Calculated properties

Compound, Space group, Method, Result
LiSr2FeN2, P42/mnm, DFT-r2SCAN, unit cell volume (12 atoms) 218.3 Å³; volume per atom 18.19 Å³
Rb2Sn2O3, R-3m, MACE-MPA-0 (machine-learned potential), conventional cell volume (hexagonal axes) 533.0 Å³; number of atoms in the cell 21
PbAgOF, P4/nmm, SevenNet-l3i5 (machine-learned potential), cell volume V 127.8 Å³; number of atoms in the cell 8
L12 TiAl3, -, vdW-DF3-opt2, unit cell volume (Z = 1) 62.76 Å³; volume per atom 15.69 Å³
CaTiSnO5, C2/c, DFT-r2SCAN, cell volume (32 atoms) 424.6 Å³
Mg4IrPdGe2, P-6m2, HISS, conventional cell volume (Z = 1) 138.4 Å³; volume per atom 17.30 Å³
MoMn2B4, Immm, DFT-r2SCAN, volume of the unit cell 119.6 Å³; number of atoms in the cell 14
Na2YSbSe4, P2/m, DFT-r2SCAN, unit-cell volume 206.0 Å³; number of formula units Z 1
Ba3MgO, Pm-3m, DFT-r2SCAN, unit cell volume (5 atoms) 174.6 Å³; volume per atom 34.92 Å³
HfZrGe2O8, P422, DFT-PBEsol, unit cell volume (12 atoms) 121.9 Å³
CsRbPt3S4, Cmmm, DFT-r2SCAN, volume of the unit cell (Z = 4) 954.1 Å³; volume per atom 26.50 Å³
Pd3Bi, Pmma, DFT-r2SCAN, cell volume V 276.3 Å³; number of formula units Z 4; volume per atom 17.27 Å³
TiMoPtNi, Pmmm, DFT-PBEsol, unit cell volume 55.17 Å³; number of atoms in the cell 4
CaLa4Te5, I4/m, r²SCAN+rVV10, conventional cell volume 666.8 Å³; number of formula units Z 2
AgLiCu2Te2, P-3m1, WC, cell volume (6 atoms) 113.9 Å³
Ta5Sn2Ge, I4/mcm, r²SCAN+rVV10, unit cell volume 574.1 Å³; number of atoms in the cell 32; volume per atom 17.94 Å³
ZrNb2Al2, P4/mbm, DFT-r2SCAN, cell volume 181.0 Å³; number of atoms in the cell 10
CrFePt2, Pmmn, PET-OMat-S (machine-learned potential), unit cell volume (Z = 2) 106.1 Å³
Cs3Cu8Se6, C2/m, DFT-r2SCAN, cell volume (Z = 2) 765.3 Å³
ZrGeO4, P21212, SevenNet-0 (machine-learned potential), unit cell volume (12 atoms) 134.8 Å³
HfAlN, P4/nmm, DFT-PBEsol, volume of the unit cell 79.73 Å³; number of atoms in the cell 6
AuCuAl4, Cmme, DFT-PBEsol, conventional cell volume 382.7 Å³; number of atoms in the cell 24
Hf5NbAl2C4, P3m1, DFT-PBEsol, unit cell volume 175.7 Å³; number of atoms in the cell 12
RbAgInF6, C2, DFT (LDA), unit cell volume (18 atoms) 315.9 Å³; volume per atom 17.55 Å³
TaRuCo2, P4/mmm, SCAN, conventional cell volume (Z = 1) 50.05 Å³
3R-ZrCl2, -, r²SCAN+rVV10, "volume of the unit cell (hexagonal axes, 9 atoms) 192.8 Å³; volume per atom 21.42 Å³"
BaHf3S6, C2/m, DFT-PBEsol, unit cell volume 493.6 Å³; number of formula units Z 2; volume per atom 24.68 Å³
Mg8SiGe3, Pm-3m, DFT-r2SCAN, cell volume V 256.6 Å³; number of formula units Z 1
V2Mn4Al3, I4/mmm, DFT-r2SCAN, cell volume 248.4 Å³; number of formula units Z 2
MnCoRuSb, F-43m, DFT-r2SCAN, unit cell volume (Z = 4) 228.5 Å³
Sn2PbSi5, Cm, DFT-r2SCAN, cell volume V (16 atoms) 411.2 Å³
Zr7Rh6, R-3m, MACE-MPA-0 (machine-learned potential), unit cell volume (hexagonal axes) 720.0 Å³; number of atoms in the cell 39; volume per atom 18.46 Å³